DFT results

| crystal | space group | functional | result |
|---|---|---|---|
| orthorhombic Sc2TiNi4Si4 | Immm | r2SCAN meta-GGA | mean Bader charge (Sc) 1.56 e; mean Bader charge (Ti) 1.39 e; mean Bader charge (Ni) -0.61 e; mean Bader charge (Si) -0.52 e |
| C13H4BF10NO2S | P-1 | r²SCAN+rVV10 | mean Bader charge (F) -0.67 e |
| tetragonal Hf5Ru4Au | P4/mmm | r2SCAN meta-GGA | mean Bader charge (Hf) 1.58 e; mean Bader charge (Ru) -1.61 e; mean Bader charge (Au) -1.46 e |
| rhombohedral K4NaNp3O8 | R-3m | r²SCAN+U | mean Bader charge (K) 0.81 e; mean Bader charge (Na) 0.87 e; mean Bader charge (Np) 2.29 e; mean Bader charge (O) -1.37 e |
| tetragonal Zr2Fe2Ga | P4/mbm | r2SCAN meta-GGA | mean Bader charge (Zr) 1.33 e; mean Bader charge (Fe) -0.94 e; mean Bader charge (Ga) -0.79 e |
| Tl3Np2VSe6 | C2/m | r²SCAN+rVV10 | mean Bader charge (Tl) 0.56 e; mean Bader charge (Np) 1.80 e; mean Bader charge (V) 1.29 e; mean Bader charge (Se) -1.09 e |
| monoclinic Tl2Au2PuSe4 | C2/m | r²SCAN+rVV10 | mean Bader charge (Tl) 0.57 e; mean Bader charge (Au) -0.08 e; mean Bader charge (Pu) 1.75 e; mean Bader charge (Se) -0.69 e |
| tetragonal Nb6WFe | I4/mmm | r2SCAN meta-GGA | mean Bader charge (Nb) 0.24 e; mean Bader charge (W) -0.93 e; mean Bader charge (Fe) -0.53 e |